{"formula": "tetragonal In2WO6", "sg": "No. 136", "xc": "r²SCAN", "average energy of the polar longitudinal-optic modes [meV]": 76}
{"formula": "NH4CdPO4·H2O", "sg": "Pnma", "xc": "r²SCAN", "non-SOC r2SCAN band gap [eV]": 4.10}
{"formula": "monoclinic LaAgSe2", "sg": "No. 14", "xc": "r²SCAN+rVV10", "mean Bader effective charge Q_B of Ag [e]": 0.22, "mean Bader effective charge Q_B of La [e]": 1.85, "mean Bader effective charge Q_B of Se [e]": -1.03}
{"formula": "tetragonal Nb2NiRuSn2", "sg": "No. 122", "xc": "r²SCAN", "electron DOS mass m_de [m₀]": 1.3, "effective density of states for electrons at T = 300 K [per cm³]": 3.5e+19, "splitting between the lowest and second-lowest conduction bands [eV]": 0.00, "m_h* [m₀]": 0.54, "hole density-of-states effective mass [m₀]": 0.51, "effective density of states in the valence band at 300 K [per cm³]": 9.2e+18}